- (010)-oriented Ba₅Mo₂O₁₀ surface (Cc, #9), a half-occupied layer of Ba₄O₂ termination above O, from the bulk band edges: HSE surface ionization energy 2.86 eV
- Ti₂Si (P4/nmm, #129): GGA-PBEsol ρ(300 K) 43.5 micro-ohm cm
- CaCr(CO₃)₂ (P1̄, #2): r2SCAN+U shifted to the HSE06 gap index of refraction at 589 nm almost perpendicular to the ab-plane 1.58, principal refractive index at 589 nm (30° from a) 1.76, refractive index for 589 nm light polarised at an angle of 5° to the b-axis 1.79
- Ta₅V (P4/mmm, #123): WC near-Fermi-level density of states (DOS, window half-width ≈ 0.2 eV) 1.477 states/eV per atom
- SiSn (Imm2, #44): r²SCAN cell parameter a 4.233 Å, b-axis length 4.259 Å, lattice parameter c 30.12 Å
- SnO₂Se₂Cl₈ (C2/c, #15): HSE theoretical electronic band gap 4.03 eV
- HfCo3 (Pm-3m), on the lattice of HfIr3: PBEsol+DMFT largest local d moment surviving at long times in the paramagnet 0.843 μ_B, max. instantaneous d moment 1.609 μ_B, quasiparticle mass enhancement 2.722
- SrV2SbO8 (C2/m): r2SCAN+U plasma frequency 1.44 eV, rms band velocity at the Fermi level 2.35 ×10⁵ m/s, ρ0 × λ 55.9 ×10⁻¹⁶ Ω m², min. plasma freq. 0.48 eV, maximum plasma frequency 2.30 eV, best-axis ρλ 22.0 ×10⁻¹⁶ Ω m²
- CsPb₂TiCl₈ (P1̄, #2): r2SCAN+U+rVV10 local magnetic moment on Ti 0.83 μ_B
- Ba3MoO6 (C2/m), electrons: HSE06 + SOC highest power factor normalised by the relaxation time at 300 K 11 ×10¹⁰ W/(m K² s), highest power factor normalised by the relaxation time at 600 K 30 ×10¹⁰ W/(m K² s), highest power factor normalised by the relaxation time at 900 K 42 ×10¹⁰ W/(m K² s)
- amorphous silicon yttrium potassium calcium oxide (Si₀.₅₂Y₀.₂₉K₀.₁₃Ca₀.₀₆O₁.₆): r²SCAN (remark: a learned potential made the glass) static k value 8.555
- Zr₃IrNi₂Zn₃ (P6̄2m, #189): GGA-PBEsol ΔEf -0.48 eV per atom
- InTe (R3̄m, #166), temp. 300 K: r2SCAN+rVV10 force from third-order IFCs as % of that from second-order IFCs at classical thermal displacements 20, percent 4-phonon contribution to τ⁻¹ of heat-carrying phonons 17, percentage contribution of tunneling to thermal conductivity 1
- La₃Zn₄Si₄ (Immm, #71): r²SCAN elastic constant C11 175 GPa, elastic constant C12 47.3 GPa, elastic constant C13 48.3 GPa, elastic constant C22 128 GPa, elastic constant C23 60.4 GPa, elastic constant C33 165 GPa
- TbMnSb₂ (P4/nmm, #129), +2.4% biaxial strain parallel to (001), zero out-of-plane strain: PBEsol+DMFT largest local d moment surviving at long times in the paramagnet 3.494 μ_B, max. instantaneous d moment 3.640 μ_B
- Bi₂CuMnO₆ (C2/m, #12): r2SCAN+U energy above the convex hull 74 meV per atom, mass per unit volume 8.65 g cm⁻³, formation energy with SOC -1.263 eV per atom
- La₇Rh₄Ir (Cm, #8): r²SCAN elastic constant C44 7.0 GPa, elastic constant C55 18.4 GPa, elastic constant C66 24.4 GPa, elastic constant C15 -0.2 GPa, elastic constant C25 0.3 GPa, elastic constant C35 4.4 GPa
- ZnSe₂O₅ (Pbcn, #60), temp. 600 K: r²SCAN force from third-order IFCs as % of that from second-order IFCs at classical thermal displacements 22, percent 4-phonon contribution to τ⁻¹ of heat-carrying phonons 19, percentage contribution of tunneling to thermal conductivity 45
- amorphous Te-Sb-Ge (33 at.% Sb and 31 at.% Ge, balance Te): r2SCAN+rVV10 (remark: a learned potential made the glass; this method failed its lab check; its conductivities tend to be low) thermal conductivity (Allen-Feldman, 300 K) 0.163 W m-1 K-1, 300 K thermal diffusivity 0.127 mm²/s
- CuMn3Sn2S8 (R3m), at 300 K: r²SCAN (remark: metallic, and in good metals electrons carry most of the heat; the lattice part leaves out scattering by electrons, so may be too high) lattice thermal conductivity 3.4 W m-1 K-1, isotope-pure lattice thermal conductivity (LTC) 3.4 W m-1 K-1, lattice thermal conductivity at a grain size of 100 nm 2.1 W m-1 K-1, lattice thermal diffusivity αL 1.8 mm²/s, CV 1.90 MJ/(m³ K), specific-heat-weighted anharmonic phonon linewidth in percent of frequency 2.7
- Li9Ca2MgOF13 (I4/mmm): r²SCAN bulk elastic modulus 81 GPa
- La3Si2 (P4/mbm): r²SCAN average volume of lanthanum atoms by Bader partitioning 27.4 Å³, average volume of silicon atoms by Bader partitioning 29.7 Å³
- SiGe (31.25% Ge)/Si interface, pseudomorphic on Si₀.₇₅Ge₀.₂₅(001): HSE06 + SOC conduction band offset Ec(second layer) − Ec(first layer) -0.252 eV, valence band offset Ev(first layer) − Ev(second layer) 0.204 eV, theoretical band gap Eg of the first layer 1.01 eV, theoretical band gap Eg of the second layer 0.961 eV
- Ca₄AsPO (I4mm, #107), Co replacing Ca (Co_Ca), at (0, 0.5, 0.17) on the 4b Wyckoff position: r2SCAN with HSE06 band edges (remark: further charges may be stable) number of unpaired electrons (q = 0) 3, number of unpaired electrons (q = -1) 2